Computed values

According to DFT (r2SCAN), La3ZrO (Pm-3m) has a volume of the unit cell of 132.0 Å³ and a number of atoms in the cell of 5.
According to r2SCAN+rVV10, Ca3MgTe4 (I4/mmm) has a volume of the unit cell (32 atoms) of 979.2 Å³.
According to DFT (r2SCAN), AlBaSi (No. 187) has a volume of the unit cell (Z = 1) of 83.67 Å³ and a volume per atom of 27.89 Å³.
According to r2SCAN+rVV10, C₂La₂Th (No. 164) has a volume of the unit cell (Z = 1) of 122.7 Å³ and a volume per atom of 24.54 Å³.
According to DFT (PBE), F₆TiTl₂ (No. 164) has a volume of the unit cell (Z = 1) of 156.2 Å³.
At the r2SCAN+D4 level, Cl₃I₃Nb₂Te₂ (No. 2) shows a volume of the unit cell of 659.4 Å³ and a number of atoms in the cell of 20.
According to DFT (PBEsol), rammelsbergite (NiAs2) (Pnnm) has a volume of the unit cell of 95.92 Å³ and a number of formula units Z of 2.
According to r2SCAN+rVV10, MnP₂S₆ (No. 5) has a volume of the unit cell of 376.6 Å³, a number of atoms in the cell of 18 and a volume per atom of 20.92 Å³.
According to DFT (PBEsol), HfO₈Si₃ (No. 12) has a volume of the unit cell (24 atoms) of 213.6 Å³ and a volume per atom of 8.900 Å³.
At the DFT (PBEsol) level, KRbNaInF6 (F-43m) shows a volume of the unit cell (Z = 4) of 642.3 Å³.
According to DFT (PBE), InN₂Sc (No. 12) has a volume of the unit cell of 295.0 Å³ and a number of formula units Z of 6.
At the MACE-MPA-0 (machine-learned potential) level, Ru₃Ti₂Y (No. 123) shows a volume of the unit cell of 98.04 Å³, a number of formula units Z of 1 and a volume per atom of 16.34 Å³.
At the DFT (PBEsol) level, H₆PdSr (No. 166) shows a volume of the unit cell (hexagonal axes) of 236.8 Å³ and a number of formula units Z of 3.
According to DFT (r2SCAN), Hg₃Li₈Mg₄P₈Zn (No. 81) has a volume of the unit cell of 431.5 Å³ and a number of atoms in the cell of 24.
At the optB86b-vdW level, AlSe (P63/mmc) shows a volume of the unit cell of 201.0 Å³ and a number of atoms in the cell of 8.
At the DFT (PBEsol) level, AuBi₂K₅ (No. 166) shows a volume of the unit cell (hexagonal axes) of 904.4 Å³ and a number of formula units Z of 3.
According to DFT (r2SCAN), B₂Ni₃O₆ (No. 58) has a volume of the unit cell of 198.9 Å³, a number of atoms in the cell of 22 and a volume per atom of 9.040 Å³.
At the PET-MAD-S 1.6 (machine-learned potential) level, IrO₅W (No. 38) shows a volume of the unit cell of 182.0 Å³ and a number of atoms in the cell of 14.
At the r2SCAN+rVV10 level, Pb₂S₃Se₃Sn₄ (No. 164) shows a volume of the unit cell of 313.1 Å³, a number of formula units Z of 1 and a volume per atom of 26.09 Å³.
At the DFT (PBEsol) level, C₂GaSc₄ZnZr₂ (No. 139) shows a volume of the unit cell of 350.1 Å³ and a number of atoms in the cell of 20.
At the GFN1-xTB (tight binding) level, alpha-N₄Si₃ (No. 159) shows a volume of the unit cell of 320.0 Å³, a number of atoms in the cell of 28 and a volume per atom of 11.43 Å³.
At the rVV10 level, monoclinic CoGe shows a volume of the unit cell of 219.7 Å³, a number of formula units Z of 8 and a volume per atom of 13.73 Å³.
According to MACE-MPA-0 (machine-learned potential), MoNTa (No. 160) has a volume of the unit cell (hexagonal axes) of 114.6 Å³, a number of atoms in the cell of 9 and a volume per atom of 12.73 Å³.
According to rSCAN, N₅Ta₂W₃ (No. 187) has a volume of the unit cell of 103.8 Å³ and a number of atoms in the cell of 10.
According to DFT (PBE), rutile (O₂Ti) has a volume of the unit cell of 64.19 Å³, a number of atoms in the cell of 6 and a volume per atom of 10.70 Å³.
At the hybrid DFT (HSE06) level, LiLu(NO3)4 (P1) shows a volume of the unit cell of 593.3 Å³ and a number of formula units Z of 2.
According to AM05, Pb₂SSe₂Sn (No. 44) has a volume of the unit cell of 322.4 Å³ and a number of atoms in the cell of 12.
According to DFT (r2SCAN), Al₂S₂Se₂Zn (No. 5) has a volume of the unit cell of 315.4 Å³ and a number of formula units Z of 2.
At the DFT (r2SCAN) level, Au₃InO₆ (No. 2) shows a volume of the unit cell (Z = 1) of 137.3 Å³ and a volume per atom of 13.73 Å³.
According to r2SCAN+D4, rhombohedral Sb2Te3 (R-3m) has a volume of the unit cell (hexagonal axes, Z = 3) of 496.6 Å³ and a volume per atom of 33.11 Å³.
At the PET-OMat-S (machine-learned potential) level, RbCuCl3 (I4/mcm) shows a volume of the unit cell of 519.8 Å³ and a number of atoms in the cell of 20.
According to DFT (r2SCAN), Ge₂TaZr (No. 123) has a volume of the unit cell of 76.06 Å³ and a number of atoms in the cell of 4.